First-principles data

We ran r²SCAN+U on LiMnFeO₄ in Imma and found that its net magnetization is 0.3 μB/atom.
We ran r²SCAN+U on LiV(HPO₄)(PO₄) in P2₁ and found that its net magnetization is 0.1 μB/atom.
We ran r2SCAN on Ti₂Al in Pnma and found that its net magnetization is 0.0 μB/atom.
When MnPd₈ in I4/mmm (-1.5% isotropic strain within the (110) plane) is calculated with r2SCAN, the net magnetization is 0.7 μB/atom.